melt-quenched amorphous Nb0.86Ge0.08Ti0.06O2.43 by r2SCAN+rVV10 (remark: a learned potential made the glass) -> mean coordination of the cations 5.446, mean bond length 1.935 Å, formation energy -2.784 eV/atom